First-principles data

According to r2SCAN, Na2CdPtO4 [P2/m] has a distance between the nearest platinum and oxygen atoms of 2.06 Å, a distance between the nearest cadmium and oxygen atoms of 2.26 Å and a distance between the nearest sodium and oxygen atoms of 2.32 Å.

According to r2SCAN, strontium silver fluoride (SrAgF₄) [C2/m] (at 300 K) has a v_median of heat carriers along the axis of largest κ of 1.8 km s⁻¹ and a median phonon lifetime (heat-carrying modes, κ_max direction) of 6.8 ps.